[optPBE-vdW] Cu₃V in Fm3̄m: volume of the conventional unit cell = 199.8 Å³, number of atoms in the cell = 16
[HSE06] NbHf₅C₃ in P31m: volume of the conventional unit cell = 144.8 Å³, number of formula units Z = 1
[r2SCAN] RhZrSi in Pnma: volume of the conventional unit cell (Z = 4) = 192.0 Å³
[HSE06] BiAl₂SbTe₄ in P2/m: volume of the conventional unit cell = 220.8 Å³, number of formula units Z = 1
[PBEsol] AgAu3In8 in P422: volume of the conventional unit cell = 260.1 Å³, number of atoms in the cell = 12
[r2SCAN] Li₂K₂GeO₄ in P1̄: volume of the conventional unit cell = 249.3 Å³, number of formula units Z = 2
[r2SCAN] PdMo₄Zr₉ in P6₃/mmc: volume of the conventional unit cell (28 atoms) = 579.0 Å³
[r2SCAN] ZrGeTe in P4/nmm: volume of the conventional unit cell = 143.2 Å³, number of atoms in the cell = 6, volume per atom = 23.87 Å³
[PBEsol] Cu₂C₂N₂SeS in Cm: volume of the conventional unit cell = 568.4 Å³, number of atoms in the cell = 32
[r2SCAN+rVV10] YbPd in Pm-3m: volume of the conventional unit cell = 40.80 Å³, number of atoms in the cell = 2
[HSE06] KRb₃C₄O₄ in Amm2: volume of the conventional unit cell (24 atoms) = 443.4 Å³
[r2SCAN] Th2PaN3 in C2/m: volume of the conventional unit cell (24 atoms) = 395.8 Å³, volume per atom = 16.49 Å³